Computed values

CdSe (C2) / r2SCAN / unit cell volume: 304.8 Å³ / number of atoms in the cell: 12 / volume per atom: 25.40 Å³
Cs5S2Cl (P21/c) / r²SCAN+rVV10 / unit cell volume (Z = 4): 1265 Å³ / volume per atom: 39.54 Å³
Y2BiNbO7 (Imma) / SevenNet-l3i5+D3(BJ) (machine-learned potential) / unit cell volume (Z = 4): 617.2 Å³ / volume per atom: 14.03 Å³
Cr4Fe (I4/m) / PBEsol / unit cell volume: 109.8 Å³ / number of atoms in the cell: 10
LaGaOTe2 (Pca21) / PBEsol / unit cell volume (Z = 4): 488.2 Å³
YIr2GeP (I4mm) / PBEsol / unit cell volume: 162.9 Å³ / number of formula units Z: 2 / volume per atom: 16.29 Å³
N2BrCl (Pmma) / r²SCAN+D4 / unit cell volume: 228.7 Å³ / number of formula units Z: 2
4H-SnS2 (P63mc) / PET-OMAD-S+D3(BJ) (machine-learned potential) / unit cell volume: 126.7 Å³ / number of atoms in the cell: 6